First-principles data

crystal; space group; functional; E_form [eV per atom]
Ag1 Ca1 Pd1; Imma; DFT-PBEsol; -0.51
La1 S1 Se1; P2_1/c; DFT (r2SCAN); -2.10